Computed values

LiInRh4O8 [F-43m], electrons; r²SCAN with spin–orbit coupling (remark: The undoped crystal's own electrons and holes change the coefficient by 10 μV/K or more up to 10¹⁸ per cm³ at 900 K, and the second set's often at heavier doping and lower temperature too. Those values hang on the gap, and on giving electrons and holes the same relaxation time. r2SCAN usually makes a gap too narrow. HSE06 gives these bands a gap of 2.36 eV); Seebeck coefficient at 600 K and a carrier concentration of 1e+18 cm⁻³ -598 uV/K; Seebeck coefficient at 600 K and a carrier concentration of 1e+19 cm⁻³ -402 uV/K; Seebeck coefficient at 600 K and a carrier concentration of 1e+20 cm⁻³ -212 uV/K; Seebeck coefficient at 600 K and a carrier concentration of 1e+21 cm⁻³ -71 uV/K
orthorhombic silicon diphosphide [Pbam], hole transport; r²SCAN with spin–orbit coupling; Seebeck coefficient at 600 K and a carrier concentration of 1e+18 cm⁻³ 645 uV/K; Seebeck coefficient at 600 K and a carrier concentration of 1e+19 cm⁻³ 447 uV/K; Seebeck coefficient at 600 K and a carrier concentration of 1e+20 cm⁻³ 254 uV/K; Seebeck coefficient at 600 K and a carrier concentration of 1e+21 cm⁻³ 90 uV/K
AlInSe3TeZn [P1], conduction electrons; r²SCAN with spin–orbit coupling; Seebeck coefficient at 600 K and a carrier concentration of 1e+18 cm⁻³ -384 uV/K; Seebeck coefficient at 600 K and a carrier concentration of 1e+19 cm⁻³ -200 uV/K; Seebeck coefficient at 600 K and a carrier concentration of 1e+20 cm⁻³ -104 uV/K
Se [C2221], electrons; r²SCAN with spin–orbit coupling; Seebeck coefficient at 600 K and a carrier concentration of 1e+18 cm⁻³ -715 uV/K; Seebeck coefficient at 600 K and a carrier concentration of 1e+19 cm⁻³ -518 uV/K; Seebeck coefficient at 600 K and a carrier concentration of 1e+20 cm⁻³ -324 uV/K; Seebeck coefficient at 600 K and a carrier concentration of 1e+21 cm⁻³ -151 uV/K
strontium platinum hafnium oxide Sr2PtHfO6 [C2/m], hole transport; HSE06 with spin–orbit coupling; Seebeck coefficient at 600 K and a carrier concentration of 1e+18 cm⁻³ 800 uV/K; Seebeck coefficient at 600 K and a carrier concentration of 1e+19 cm⁻³ 602 uV/K; Seebeck coefficient at 600 K and a carrier concentration of 1e+20 cm⁻³ 404 uV/K; Seebeck coefficient at 600 K and a carrier concentration of 1e+21 cm⁻³ 207 uV/K
gallium aluminum antimonide GaAl2Sb3 [Cc], conduction electrons; r²SCAN with spin–orbit coupling (remark: The undoped crystal's own electrons and holes change the coefficient by 10 μV/K or more up to 10¹⁸ per cm³ at 900 K, and the second set's often at heavier doping and lower temperature too. Those values hang on the gap, and on giving electrons and holes the same relaxation time. r2SCAN usually makes a gap too narrow. HSE06 gives these bands a gap of 1.35 eV); Seebeck coefficient at 600 K and a carrier concentration of 1e+18 cm⁻³ -641 uV/K; Seebeck coefficient at 600 K and a carrier concentration of 1e+19 cm⁻³ -444 uV/K; Seebeck coefficient at 600 K and a carrier concentration of 1e+20 cm⁻³ -250 uV/K; Seebeck coefficient at 600 K and a carrier concentration of 1e+21 cm⁻³ -91 uV/K
KH4C2PO6 [P21], electrons; r²SCAN with spin–orbit coupling (remark: The electrons are so heavy that they may hop rather than move in bands, which the calculation assumes); Seebeck coefficient at 600 K and a carrier concentration of 1e+18 cm⁻³ -798 uV/K; Seebeck coefficient at 600 K and a carrier concentration of 1e+19 cm⁻³ -599 uV/K; Seebeck coefficient at 600 K and a carrier concentration of 1e+20 cm⁻³ -400 uV/K; Seebeck coefficient at 600 K and a carrier concentration of 1e+21 cm⁻³ -198 uV/K
F7GeY [P21], hole transport; r²SCAN with spin–orbit coupling (remark: The holes are so heavy that they may hop rather than move in bands, which the calculation assumes); Seebeck coefficient at 600 K and a carrier concentration of 1e+18 cm⁻³ 834 uV/K; Seebeck coefficient at 600 K and a carrier concentration of 1e+19 cm⁻³ 636 uV/K; Seebeck coefficient at 600 K and a carrier concentration of 1e+20 cm⁻³ 437 uV/K; Seebeck coefficient at 600 K and a carrier concentration of 1e+21 cm⁻³ 239 uV/K
copper selenophosphate [I-42m], conduction electrons; r²SCAN with spin–orbit coupling (remark: The undoped crystal's own electrons and holes change the coefficient by 10 μV/K or more up to 10¹⁸ per cm³ at 300 K, up to 10¹⁹ at 600 K and up to 10²⁰ at 900 K, and the second set's often at heavier doping and lower temperature too. Those values hang on the gap, and on giving electrons and holes the same relaxation time. r2SCAN usually makes a gap too narrow. HSE06 gives these bands a gap of 0.89 eV); Seebeck coefficient at 600 K and a carrier concentration of 1e+18 cm⁻³ -63 uV/K; Seebeck coefficient at 600 K and a carrier concentration of 1e+19 cm⁻³ -203 uV/K; Seebeck coefficient at 600 K and a carrier concentration of 1e+20 cm⁻³ -161 uV/K; Seebeck coefficient at 600 K and a carrier concentration of 1e+21 cm⁻³ -71 uV/K
KTlO [C2/m], electrons; r²SCAN with spin–orbit coupling; Seebeck coefficient at 600 K and a carrier concentration of 1e+18 cm⁻³ -537 uV/K; Seebeck coefficient at 600 K and a carrier concentration of 1e+19 cm⁻³ -340 uV/K; Seebeck coefficient at 600 K and a carrier concentration of 1e+20 cm⁻³ -158 uV/K; Seebeck coefficient at 600 K and a carrier concentration of 1e+21 cm⁻³ -40 uV/K
ordered Mg0.5Hg0.5Se [Cm], hole transport; HSE06 with spin–orbit coupling; Seebeck coefficient at 600 K and a carrier concentration of 1e+18 cm⁻³ 612 uV/K; Seebeck coefficient at 600 K and a carrier concentration of 1e+19 cm⁻³ 416 uV/K; Seebeck coefficient at 600 K and a carrier concentration of 1e+20 cm⁻³ 235 uV/K; Seebeck coefficient at 600 K and a carrier concentration of 1e+21 cm⁻³ 96 uV/K
GaO3Si [P-31m], conduction electrons; r²SCAN with spin–orbit coupling; Seebeck coefficient at 600 K and a carrier concentration of 1e+18 cm⁻³ -480 uV/K; Seebeck coefficient at 600 K and a carrier concentration of 1e+19 cm⁻³ -286 uV/K; Seebeck coefficient at 600 K and a carrier concentration of 1e+20 cm⁻³ -129 uV/K; Seebeck coefficient at 600 K and a carrier concentration of 1e+21 cm⁻³ -96 uV/K
SSeSi [C2/m], hole transport; r²SCAN with spin–orbit coupling; Seebeck coefficient at 600 K and a carrier concentration of 1e+18 cm⁻³ 702 uV/K; Seebeck coefficient at 600 K and a carrier concentration of 1e+19 cm⁻³ 503 uV/K; Seebeck coefficient at 600 K and a carrier concentration of 1e+20 cm⁻³ 306 uV/K; Seebeck coefficient at 600 K and a carrier concentration of 1e+21 cm⁻³ 121 uV/K
C3H4KN7O [P21], hole transport; HSE06 with spin–orbit coupling (remark: The holes are so heavy that they may hop rather than move in bands, which the calculation assumes); Seebeck coefficient at 600 K and a carrier concentration of 1e+18 cm⁻³ 775 uV/K; Seebeck coefficient at 600 K and a carrier concentration of 1e+19 cm⁻³ 576 uV/K; Seebeck coefficient at 600 K and a carrier concentration of 1e+20 cm⁻³ 378 uV/K; Seebeck coefficient at 600 K and a carrier concentration of 1e+21 cm⁻³ 178 uV/K
C6H4CuN5 [P-1], conduction electrons; r²SCAN with spin–orbit coupling (remark: The electrons are so heavy that they may hop rather than move in bands, which the calculation assumes); Seebeck coefficient at 600 K and a carrier concentration of 1e+18 cm⁻³ -769 uV/K; Seebeck coefficient at 600 K and a carrier concentration of 1e+19 cm⁻³ -571 uV/K; Seebeck coefficient at 600 K and a carrier concentration of 1e+20 cm⁻³ -372 uV/K; Seebeck coefficient at 600 K and a carrier concentration of 1e+21 cm⁻³ -173 uV/K
InSbSeSn [R3m], conduction electrons; HSE06 with spin–orbit coupling; Seebeck coefficient at 600 K and a carrier concentration of 1e+18 cm⁻³ 24 uV/K; Seebeck coefficient at 600 K and a carrier concentration of 1e+19 cm⁻³ 18 uV/K; Seebeck coefficient at 600 K and a carrier concentration of 1e+20 cm⁻³ -36 uV/K